{"compound": "Pd7Se4", "space_group": "P21212", "method": "DFT (r2SCAN)", "number of electrons in occupied 4d states per Pd atom": 9.2, "palladium 4d band centre (filled states only, Fermi level at zero) [eV]": -2.71, "number of electrons in occupied 4p states per Se atom": 4.3, "selenium 4p band centre (filled states only, Fermi level at zero) [eV]": -4.44}
{"compound": "amorphous Al54Hf46 oxynitride with 17% N", "method": "r2SCAN+rVV10", "remark": "a learned potential made the glass", "mean Born charge of Al [e]": 2.87, "mean Born charge of Hf [e]": 4.63, "mean Born charge of N [e]": -2.63, "mean Born charge of O [e]": -2.25}
{"compound": "YCo2B2C", "space_group": "I4/mmm", "method": "DFT (r2SCAN)", "largest spin magnetic moment in an atom-centered sphere [Bohr magnetons]": 1.02}
{"compound": "orthorhombic AuCuNiSe", "space_group": "Immm, no. 71", "method": "r2SCAN+rVV10", "volumetric mass density [g cm⁻³]": 10.87, "decomposition energy ΔE_d (compound minus competing phases) [meV per atom]": 23, "cohesive energy of the solid [eV per atom]": 4.07, "DOS at E_F [per eV per atom]": 0.19}
{"compound": "B3 BeSe", "method": "HSE06+D3", "ΔE_f [eV per atom]": -0.9}
{"compound": "Zr3GeO8", "space_group": "I-42m", "system": "Li substituting for Zr (8-fold site), 1 in 6", "method": "DFT (r2SCAN)", "substitution energy E_sub [eV]": 12.4}
{"compound": "GaS", "space_group": "Pnnm", "method": "PBEsol+D3", "computed E_g (direct) [eV]": 1.984, "observed": "GaS (P63/mmc): smallest direct gap = 2.83 eV (single crystal, 298 K, E0 reflection peak at zone centre, possibly excitonic, same for both polarizations)"}
{"compound": "monoclinic O14RhSi2Sr8(100) surface", "space_group": "C2, no. 5", "system": "O termination above O and Sr", "method": "DFT (r2SCAN)", "depth of empty surface states below the conduction band minimum [eV]": 0.15, "direction-averaged surface stress (tensile positive) [N/m]": 0.4}
{"compound": "tetragonal Ni5Pd4Pt", "space_group": "P4/mmm, no. 123", "method": "DFT (r2SCAN)", "N(E_F) with SOC [per eV per atom]": 1.25}
{"compound": "monoclinic AgInMg2Se4", "space_group": "Cm, no. 8", "system": "neutral V_Se center", "method": "DFT (r2SCAN)", "net magnetic moment of the vacancy supercell relative to the pristine supercell [Bohr magnetons]": 0.00}
{"compound": "InGaZnO4", "space_group": "P2/m", "system": "N on O's site next to Sn on In's site, an ordered alloy", "method": "hybrid DFT (HSE06)", "metastable transition level ε(4+/3+) measured from the VBM [eV]": 0.70, "metastable transition level ε(4+/3+) measured down from the CBM [eV]": 2.28, "metastable transition level ε(3+/2+) measured from the VBM [eV]": 1.15, "metastable transition level ε(3+/2+) measured down from the CBM [eV]": 1.83, "metastable transition level ε(2+/1+) measured from the VBM [eV]": 0.33, "metastable transition level ε(2+/1+) measured down from the CBM [eV]": 2.65}
{"compound": "tetragonal HfSc3Zn2", "space_group": "P4/mmm, no. 123", "method": "DFT (r2SCAN)", "intraband plasma frequency [eV]": 3.28, "root-mean-square Fermi velocity [×10⁵ m/s]": 3.23, "interconnect figure of merit ρλ [×10⁻¹⁶ Ω m²]": 15.8, "ħω_p,min [eV]": 2.14, "largest intraband plasma frequency [eV]": 3.72, "product of bulk resistivity and mean free path (ρ_0λ) along the optimal axis [×10⁻¹⁶ Ω m²]": 12.7}